Simulation summary

Mn2RhTiO6 in P1 / r²SCAN+U / enthalpy of formation -2.12 eV per atom